{"compound": "rhombohedral RbSmS2(10-14) covered by SiO2(100) (I-42d)", "method": "r2SCAN+rVV10", "smallest cross-interface atomic separation [angstrom]": 2.13}
{"compound": "hexagonal Ba4Ta2O9(10-10) covered by cubic YP(100)", "method": "r2SCAN+rVV10", "smallest cross-interface atomic separation [angstrom]": 2.25, "interface dipole [eV]": 1.92}
{"compound": "orthorhombic In4Se3(010) covered by cubic Pd3Sn(100)", "method": "r2SCAN+rVV10", "smallest cross-interface atomic separation [angstrom]": 2.54, "interface dipole [eV]": 0.75}
{"compound": "I-43d Bi4Ge3O12(110) on F-43m CdS(110)", "method": "r2SCAN+rVV10", "smallest cross-interface atomic separation [angstrom]": 2.20}
{"compound": "orthorhombic Ca3Ti2O7(100) covered by cubic CoS2(100)", "method": "r2SCAN+rVV10", "smallest cross-interface atomic separation [angstrom]": 2.89, "interface dipole [eV]": 0.58}
{"compound": "tetragonal GeO2(110) covered by monoclinic CuAl(11-2)", "method": "r2SCAN+rVV10", "smallest cross-interface atomic separation [angstrom]": 1.79, "interface dipole [eV]": -1.70}
{"compound": "I41md TaP(101) on P-4m2 CdZnTe2(100) [zincblende (110)], fit 2", "method": "r2SCAN+rVV10", "smallest cross-interface atomic separation [angstrom]": 2.52, "interface dipole [eV]": 0.343}
{"compound": "tetragonal AgAlSe2(110) covered by orthorhombic PtSi(101)", "method": "r2SCAN+rVV10", "smallest cross-interface atomic separation [angstrom]": 2.38, "interface dipole [eV]": -0.01}